Simulation summary

Task: estimate the GGA-PBE result for Ca₂ZrP₂Cl₂ (R3̄m).
Answer: unit-cell volume (hexagonal axes, Z = 3) 539.5 Å³ and volume per atom 25.69 Å³